Simulation summary

orthorhombic intermetallic MgCu₆Zn₆ [Immm, #71] was studied in DFT-r2SCAN, where its ΔE_hull equals 28 meV per atom, its E_coh equals 2.71 eV per atom, its density of states at the Fermi level equals 0.27 per eV per atom, its band value of the electronic specific heat coefficient equals 8.3 mJ/(mol K²) and its density equals 7.55 g/cc. Within DFT-r2SCAN, rhombohedral cesium scandium uranium oxide Cs₂ScU₃O₁₂ [R3̄m, #166] is found to have a ΔE_hull of 51 meV per atom, an E_coh of 6.19 eV per atom, a density of states at the Fermi level of 0.42 per eV per atom, a band value of the electronic specific heat coefficient of 18.0 mJ/(mol K²), a density of 6.05 g/cc and a ΔEf with SOC of -3.140 eV per atom. Within DFT-r2SCAN, tetragonal intermetallic Ba₂LaZn [P4mm, #99] is found to have a ΔE_hull of 60 meV per atom, an E_coh of 2.47 eV per atom, a density of states at the Fermi level of 0.70 per eV per atom, a band value of the electronic specific heat coefficient of 6.60 mJ/(mol K²) and a density of 4.59 g/cc. Zr9Mo4Ni [P63/mmc] was studied in DFT-r2SCAN, where its ΔE_hull equals 0.0 meV per atom, its E_coh equals 5.73 eV per atom, its density of states at the Fermi level equals 0.91 per eV per atom, its band value of the electronic specific heat coefficient equals 30.0 mJ/(mol K²) and its density equals 7.42 g/cc. Within DFT-r2SCAN, tetragonal intermetallic LaScPt₂Al [I4̄m2, #119] is found to have a ΔE_hull of 65 meV per atom, an E_coh of 5.77 eV per atom, a density of states at the Fermi level of 0.83 per eV per atom, a band value of the electronic specific heat coefficient of 9.80 mJ/(mol K²), a density of 9.43 g/cc and a ΔEf with SOC of -1.173 eV per atom. hexagonal tantalum gallium boride Ta₅Ga₃B [P6₃/mcm, #193] was studied in DFT-r2SCAN, where its ΔE_hull equals 0.0 meV per atom, its E_coh equals 6.55 eV per atom, its density of states at the Fermi level equals 0.24 per eV per atom, its band value of the electronic specific heat coefficient equals 5.13 mJ/(mol K²), its density equals 13.59 g/cc and its ΔEf with SOC equals -0.506 eV per atom. Within r2SCAN+U, monoclinic Cu₃TiBr₂F₆ [C2/m, #12] is found to have a ΔE_hull of 53 meV per atom, a density of states at the Fermi level of 0.30 per eV per atom, a band value of the electronic specific heat coefficient of 8.4 mJ/(mol K²) and a density of 3.87 g/cc. tetragonal intermetallic YInSn₂ [I4/mmm, #139] was studied in DFT-r2SCAN, where its ΔE_hull equals 51 meV per atom, its E_coh equals 3.70 eV per atom, its density of states at the Fermi level equals 0.37 per eV per atom, its band value of the electronic specific heat coefficient equals 3.44 mJ/(mol K²), its density equals 7.20 g/cc and its ΔEf with SOC equals -0.445 eV per atom. Within DFT-r2SCAN, monoclinic calcium gold germanide Ca₂AuGe [P2₁/m, #11] is found to have a ΔE_hull of 50 meV per atom, an E_coh of 3.62 eV per atom, a density of states at the Fermi level of 0.46 per eV per atom, a band value of the electronic specific heat coefficient of 4.36 mJ/(mol K²), a density of 5.76 g/cc and a ΔEf with SOC of -0.763 eV per atom. Within DFT-r2SCAN, NiRh2 [P4/nmm] is found to have a ΔE_hull of 34 meV per atom, an E_coh of 5.14 eV per atom, a density of states at the Fermi level of 1.16 per eV per atom, a band value of the electronic specific heat coefficient of 8.22 mJ/(mol K²) and a density of 11.44 g/cc. Within DFT-r2SCAN, hcp Zn [P63/mmc] is found to have a ΔE_hull of 0.0 meV per atom, an E_coh of 1.47 eV per atom, a density of states at the Fermi level of 0.18 per eV per atom, a band value of the electronic specific heat coefficient of 0.43 mJ/(mol K²) and a density of 7.57 g/cc. In the lab, it shows a cohesive energy of 131 kJ/mol (heat of sublimation), a Sommerfeld coefficient of 0.65 mJ/(mol K²) (hexagonal) and a density of 7.14 g/cm³ (hcp, 293 K). Within DFT-r2SCAN, MgZr2Pt2 [P4/mbm] is found to have a ΔE_hull of 22 meV per atom, an E_coh of 5.87 eV per atom, a density of states at the Fermi level of 0.59 per eV per atom, a band value of the electronic specific heat coefficient of 7.00 mJ/(mol K²), a density of 10.21 g/cc and a ΔEf with SOC of -0.969 eV per atom. SrNiPdZn [R3m] was studied in DFT-r2SCAN, where its ΔE_hull equals 72 meV per atom, its E_coh equals 3.37 eV per atom, its density of states at the Fermi level equals 0.38 per eV per atom, its band value of the electronic specific heat coefficient equals 3.60 mJ/(mol K²) and its density equals 6.38 g/cc. Within DFT-r2SCAN, cubic intermetallic Sc₂NiRh [Fm3̄m, #225] is found to have a ΔE_hull of 20 meV per atom, an E_coh of 5.29 eV per atom, a density of states at the Fermi level of 0.61 per eV per atom, a band value of the electronic specific heat coefficient of 5.76 mJ/(mol K²) and a density of 6.47 g/cc. Within DFT-r2SCAN, hexagonal intermetallic NiGa₂Al₆ [P6̄2m, #189] is found to have a ΔE_hull of 34 meV per atom, an E_coh of 3.70 eV per atom, a density of states at the Fermi level of 0.19 per eV per atom, a band value of the electronic specific heat coefficient of 3.96 mJ/(mol K²) and a density of 4.20 g/cc. Within DFT-r2SCAN, orthorhombic strontium iridium silicide Sr₂IrSi [Amm2, #38] is found to have a ΔE_hull of 57 meV per atom, an E_coh of 4.41 eV per atom, a density of states at the Fermi level of 0.44 per eV per atom, a band value of the electronic specific heat coefficient of 4.12 mJ/(mol K²), a density of 5.93 g/cc and a ΔEf with SOC of -0.549 eV per atom.